HfWGa (Pmmn) by r2SCAN → volume of the unit cell 104.6 Å³, number of formula units Z 2
AmTe (Fm-3m) by r2SCAN+rVV10 → cell volume 264.2 Å³, number of formula units Z 4
Zr₃Pt₂NiGe₃ (P3m1) by PET-OMAD-S (machine-learned potential) → unit-cell volume 165.2 Å³, number of formula units Z 1
BeGa2GeN4 (Pc) by r2SCAN → volume of the conventional unit cell (Z = 2) 164.0 Å³
MgNi₉In₂ (R3̄m) by r2SCAN → volume of the unit cell (hexagonal axes) 466.6 Å³, number of formula units Z 3, volume per atom 12.96 Å³
TiAl₂Si (I4/mmm) by TM → unit-cell volume (Z = 2) 117.1 Å³
Hf₄MgN₂Te (P6̄m2) by MS0 → conventional cell volume 134.8 Å³, number of formula units Z 1, volume per atom 16.85 Å³
In3AlBi4 (Pm) by PBEsol → unit cell volume (8 atoms) 290.6 Å³